Computed values

| Formula | Method | Remark | Result |
|---|---|---|---|
| GeSeS glass (atomic ratio Ge:Se:S = 16:57:27) | r²SCAN with HSE06's shift | a learned potential made the glass; this method failed a lab check: Tauc gap, between like materials | calculated optical band gap (Tauc) 1.843 eV |
| amorphous Si70P30 oxide | r²SCAN with HSE06's shift | a learned potential made the glass | calculated optical band gap (Tauc) 7.806 eV; index of refraction at 633 nm 1.502 |
| amorphous Si67Al21Ge12 oxide | r²SCAN with HSE06's shift | a learned potential made the glass | calculated optical band gap (Tauc) 6.186 eV; index of refraction at 633 nm 1.513 |
| amorphous Ta55Ti38Al7 oxide | r²SCAN with HSE06's shift | a learned potential made the glass | calculated optical band gap (Tauc) 4.192 eV; index of refraction at 633 nm 2.190 |
| Al₁₆.₅Si₁₃Sr₉.₈O₆₀.₆ glass | r²SCAN with HSE06's shift | a learned potential made the glass | calculated optical band gap (Tauc) 6.060 eV; index of refraction at 633 nm 1.606 |
| amorphous Al59Y22Ta19 oxide | r²SCAN with HSE06's shift | a learned potential made the glass | calculated optical band gap (Tauc) 5.346 eV; index of refraction at 633 nm 1.850 |
| Hf–Al–O–N glass (22.7 at.% Hf, 15.8 at.% Al, 46.8 at.% O and 14.8 at.% N) | r²SCAN with HSE06's shift | a learned potential made the glass | calculated optical band gap (Tauc) 4.049 eV; index of refraction at 633 nm 2.109 |
| Hf–La–Al–O–N glass (26.3 at.% Hf, 6.5 at.% La, 5.3 at.% Al, 45.2 at.% O and 16.7 at.% N) | r²SCAN with HSE06's shift | a learned potential made the glass | calculated optical band gap (Tauc) 3.748 eV; index of refraction at 633 nm 2.211 |
| amorphous Hf38Zr29La21Mg12 oxynitride with 40% N | r²SCAN with HSE06's shift | a learned potential made the glass | calculated optical band gap (Tauc) 3.28 eV; index of refraction at 633 nm 2.374 |
| amorphous Ge29Sb18Se53 | r²SCAN with HSE06's shift | a learned potential made the glass; this method failed a lab check: Tauc gap, between like materials | calculated optical band gap (Tauc) 1.13 eV |
| B₁₄.₈Al₁₃.₃Si₉.₉O₆₂ glass | r²SCAN with HSE06's shift | a learned potential made the glass | calculated optical band gap (Tauc) 6.779 eV; index of refraction at 633 nm 1.509 |
| amorphous Sn13Se87 | r²SCAN with HSE06's shift | a learned potential made the glass; this method failed a lab check: Tauc gap, between like materials | calculated optical band gap (Tauc) 1.422 eV |